r²SCAN run on IrAlO4 (space group #65) finished: bulk-to-shear modulus ratio = 1.93, longitudinal speed of sound = 7.30 km/s, shear-wave speed cs = 4.04 km/s, Debye sound velocity vD = 4.50 km/s, Debye temperature TD = 625 K, amorphous limit of the lattice thermal conductivity = 1.9 W/(m·K)
B3LYP run on MoSn3Cu8S12 (space group #1) finished: net spin moment = 0.0 μB/atom
r2SCAN+rVV10 run on BiIrLa3O (space group #11) finished: size of the O NMR quadrupolar coupling CQ = 0.278 MHz, max. NQR freq. (O) = 0.079 MHz
r²SCAN run on In4Pt3PdSr2 (space group #115) finished: reflectivity for light of wavelength 450 nm = 49 %, reflectivity for light of wavelength 550 nm = 64 %, reflectivity for light of wavelength 633 nm = 64 %, reflectivity for light of wavelength 650 nm = 65 %
r²SCAN run on Zn4PtMg (space group #191) finished: bare Drude plasma energy = 7.10 eV, minimum unscreened plasma energy over polarizations = 5.74 eV, lowest plasmon frequency = 13.03 eV, localized surface plasmon resonance quality factor −ε1/ε2 at 633 nm = 0.65, solar absorptivity of the opaque material = 28 %, visible light transmittance of a 10 nm film = 20 %
r2SCAN with HSE06 band edges run on Ga2Ca3N4 (space group #15), nitrogen antisite on the gallium site (N_Ga) finished: ε(+2/0) − Ev = 0.95 eV, Ec − ε(+2/0) = 2.23 eV, ε(-3/-4) − Ev = 2.91 eV, Ec − ε(-3/-4) = 0.27 eV
r²SCAN run on Mg2Ta2O7 (space group P-1) finished: ε(0) = 16
r²SCAN run on Co3Ca4C5 (space group #2) finished: largest sphere-integrated spin magnetic moment = 1.48 μB
r²SCAN run on Ga2ZnBa3 (space group #65) finished: C11 = 51.1 GPa, C12 = 6.8 GPa, C13 = 17.5 GPa, C22 = 51.8 GPa, C23 = 17.1 GPa, C33 = 40.1 GPa
r2SCAN+SOC run on Rb2H7P3O9 (space group P-1) finished: VB spin splitting = 0.00 meV, spin-splitting parameter α of the valence band = 0.00 eV Å, magnitude of the conduction-band spin splitting = 0.00 meV, spin-splitting coefficient αCB = 0.00 eV Å
r²SCAN run on Li3PaU2S6 (space group C2/m) finished: net spin moment = 0.0 μB/atom
r²SCAN run on InNi9Zr2 (space group #123) finished: G-modulus = 81.3 GPa, modulus of elasticity = 212 GPa, Poisson's coefficient ν = 0.31, density = 8.97 g/cm³, bulk modulus B = 183 GPa, universal anisotropic index = 0.61